Calculated properties

According to vdW-DF-cx, Al3Zn3Ag2 (R32, #155) has a unit cell volume (hexagonal axes, 24 atoms) of 379.4 Å³.

According to PET-OMat-S (machine-learned potential), VSrEuO4 (I4mm, #107) has a unit cell volume (14 atoms) of 189.9 Å³.

At the r2SCAN meta-GGA level, Ga3Zr4Ge (Pmm2, #25) shows a unit cell volume of 152.6 Å³ and a number of formula units Z of 1.

According to r2SCAN+rVV10, BiBa2BrCl6 (Imm2, #44) has a unit cell volume of 573.4 Å³ and a number of atoms in the cell of 20.

At the r2SCAN meta-GGA level, Si2GeC3 (Cm, #8) shows a unit cell volume of 260.4 Å³ and a number of atoms in the cell of 24.

According to PET-OMAD-S (machine-learned potential), Cu2AgAu (P4/mmm, #123) has a unit cell volume of 56.33 Å³ and a number of atoms in the cell of 4.

At the rev-vdW-DF2 level, PtTa2W (P4/mmm, #123) shows a unit cell volume of 66.75 Å³ and a number of atoms in the cell of 4.

At the r2SCAN meta-GGA level, Nb4Sn2CH (P-3m1, #164) shows a unit cell volume (Z = 1) of 124.6 Å³ and a volume per atom of 15.58 Å³.

At the PBE+D3 level, double perovskite Cs2AgInBr6 (Fm-3m) shows a unit cell volume (Z = 4) of 1392 Å³ and a volume per atom of 34.81 Å³.

At the SCAN level, TaVW2 (Pmmm) shows a unit cell volume (4 atoms) of 61.74 Å³.

At the PET-OMat-S (machine-learned potential) level, B1 MgO shows a unit cell volume of 77.13 Å³ and a number of atoms in the cell of 8.

According to DFT-LDA, BiGaCr6 (P-6m2, #187) (remark: doubtful) has a unit cell volume (8 atoms) of 104.4 Å³ and a volume per atom of 13.05 Å³.

At the r2SCAN meta-GGA level, Ir7In (Fm-3m) shows a unit cell volume of 471.6 Å³ and a number of formula units Z of 4.

According to PET-OMat-S (machine-learned potential), rock-salt NaBr has a unit cell volume of 220.0 Å³ and a number of atoms in the cell of 8.

At the DFT-LDA level, Cu3Hg2S5 (R3m, #160) shows a unit cell volume (hexagonal axes, Z = 3) of 574.1 Å³ and a volume per atom of 19.14 Å³.

According to DFT (PBEsol), NaAu2 (Fd-3m) has a unit cell volume of 483.2 Å³ and a number of formula units Z of 8.